Simulation summary

Formula & Symmetry & Theory & Result \\
\hline
CaIrPtGe2 & P4/nmm & r2SCAN & N(E_F) with SOC 0.37 per eV per atom \\
TbNiSb2 & P4/nmm & r2SCAN & N(E_F) with SOC 0.55 per eV per atom \\
Ba2CeAcSe4 & P2/m & r2SCAN+rVV10 & N(E_F) with SOC 0.60 per eV per atom \\
GST124 (GeSb2Te4) & R3m & r2SCAN+rVV10 & N(E_F) with SOC 0.016 per eV per atom \\
Pb6S5 & C2/m & r2SCAN+rVV10 & N(E_F) with SOC 0.11 per eV per atom \\
Na4PdPtH4 & P4/mmm & r2SCAN & N(E_F) with SOC 0.06 per eV per atom \\
Gd2YMg3AgAu2 & Amm2 & r2SCAN & N(E_F) with SOC 0.67 per eV per atom \\
MnTa4C2S4 & P2/m & r2SCAN & N(E_F) with SOC 0.26 per eV per atom; cohesive energy E_c including the spin-orbit interaction 6.49 eV per atom \\
CoPtSe4 & P2/m & r2SCAN+rVV10 & N(E_F) with SOC 0.25 per eV per atom \\
Au2InSb & Pm & r2SCAN & N(E_F) with SOC 0.39 per eV per atom \\
MoIr3 & Pmmn & r2SCAN & N(E_F) with SOC 0.63 per eV per atom \\
CsZnSbTe3 & Cmcm & r2SCAN+rVV10 & N(E_F) with SOC 0.04 per eV per atom \\
LaPd6Sn4 & P-6m2 & r2SCAN & N(E_F) with SOC 0.51 per eV per atom \\
HfTaFe4 & F-43m & r2SCAN & N(E_F) with SOC 0.60 per eV per atom; cohesive energy E_c including the spin-orbit interaction 5.49 eV per atom \\
Au3InBi2 & Cmcm & r2SCAN+rVV10 & N(E_F) with SOC 0.29 per eV per atom \\
LaZrTe3 & C2/m & r2SCAN+rVV10 & N(E_F) with SOC 0.26 per eV per atom \\
Mg2SbN & P63/mmc & r2SCAN & N(E_F) with SOC 0.10 per eV per atom \\
Th2CoSi2 & C2/m & r2SCAN & N(E_F) with SOC 0.74 per eV per atom \\
NiSbO2 & R-3m & r2SCAN+U & N(E_F) with SOC 0.20 per eV per atom \\
TaFeRuIr & Pmmm & r2SCAN & N(E_F) with SOC 0.61 per eV per atom; cohesive energy E_c including the spin-orbit interaction 6.53 eV per atom \\
FeHf4S8 & C2/m & r2SCAN & N(E_F) with SOC 0.31 per eV per atom; cohesive energy E_c including the spin-orbit interaction 5.61 eV per atom \\
Sc3Hf2In3 & Immm & r2SCAN & N(E_F) with SOC 0.63 per eV per atom \\
La3Au8Al3 & C2/m & r2SCAN & N(E_F) with SOC 0.46 per eV per atom \\
SrPd2Sn2 & C2/m & r2SCAN & N(E_F) with SOC 0.38 per eV per atom \\
Sc4SiSb & P21/m & r2SCAN & N(E_F) with SOC 0.68 per eV per atom \\
TaRhZn & P63/mmc & r2SCAN & N(E_F) with SOC 0.62 per eV per atom; cohesive energy E_c including the spin-orbit interaction 5.14 eV per atom \\
PdAu3F9 & Cc & r2SCAN & N(E_F) with SOC 0.10 per eV per atom \\
Nb3Te5 & P1 & r2SCAN+rVV10 & N(E_F) with SOC 0.31 per eV per atom \\
Ba3PtIn2 & C2/c & r2SCAN & N(E_F) with SOC 0.70 per eV per atom \\
YPd2Au6 & C2/m & r2SCAN & N(E_F) with SOC 0.29 per eV per atom \\
ScNi2Au & P4/mmm & r2SCAN & N(E_F) with SOC 0.17 per eV per atom \\
La2NiPt3As4 & P-4m2 & r2SCAN & N(E_F) with SOC 0.30 per eV per atom \\